crystal & space group & system & functional & result \\
\hline
SrZn5 & Pnma & - & r2SCAN & mean atoms-in-molecules (AIM) charge on Sr 1.35 e; mean atoms-in-molecules (AIM) charge on Zn -0.27 e \\
Na$_3$In$_3$SnS$_8$ & No. 166 & - & r²SCAN shifted to the HSE06 gap & RI (long-wavelength limit) 2.34; high-frequency relative permittivity 5.46; n at 589 nm 2.45; birefringence in the long-wavelength limit 0.125; birefringence (λ = 589 nm) 0.154; direct optical absorption onset E$_{onset}$ at 1 μm⁻¹ 3.22 eV \\
Gd$_6$TeO$_{12}$ & No. 148 & - & r2SCAN & cell volume per atom 14.2 Å³ per atom \\
LaScAl & No. 129 & - & r2SCAN & Al 3p electron count per atom (filled states) 2.2; occupied Al 3p band center relative to the Fermi level -1.89 eV \\
Ag$_2$CrF$_7$ & No. 15 & - & r²SCAN+U & Pugh's ratio B/G 2.46; longitudinal sound velocity 4.22 km s⁻¹; v$_t$ 2.17 km s⁻¹; average sound speed v$_{avg}$ 2.43 km s⁻¹; Debye characteristic temperature 313 K; κ$_L$,min 0.89 W/(m·K) \\
ordered Mo$_{0.75}$W$_{0.25}$ & No. 225 & - & PBEsol & shear modulus (VRH average) 131.1 GPa; Young's modulus E in the Hill approximation 341.8 GPa; mixing energy relative to Mo and W in the Im$\bar{3}$m structure -3.908 meV/atom; Poisson's ratio (Voigt–Reuss–Hill average) 0.303; longitudinal sound velocity v$_l$ (polycrystalline) 6.049 km s⁻¹; v$_t$ (polycrystal) 3.213 km s⁻¹ \\
Cu$_2$SiTe$_2$Se & No. 36 & conduction electrons & HSE06 + SOC & S (900 K, doping 1e+18 cm⁻³) -492 μV/K; S (900 K, doping 1e+19 cm⁻³) -463 μV/K; S (900 K, doping 1e+20 cm⁻³) -272 μV/K; S (900 K, doping 1e+21 cm⁻³) -104 μV/K \\
ZnV2O4 & P1 & - & r²SCAN+U & C$_{44}$ 61.9 GPa; C$_{55}$ 61.3 GPa; C$_{66}$ 70.8 GPa; C$_{14}$ 15.9 GPa; C$_{15}$ 1.4 GPa; C$_{16}$ 2.2 GPa \\